DFT results

1. Co2CuAl3 (P4/mmm): PBEsol (remark: without LO-TO splitting) ω$_{max}$(Γ) 385 cm^-1
2. ordered Ca$_{2}$Se$_{0.5}$S$_{2.5}$ (Cm): PET-OMAD-S (machine-learned potential) (remark: without LO-TO splitting) ω$_{max}$(Γ) 399 cm^-1